Computed values

FePt3 (P63/mmc) / r2SCAN / d(log moment)/d(log volume) 0.37 / bulk modulus of elasticity 243 GPa